Computed values

## Cs2CaI4 (space group I4/mmm), (100) surface, 15.1 Å film
DFT-PBEsol results
valence band maximum below the vacuum level: 5.5 eV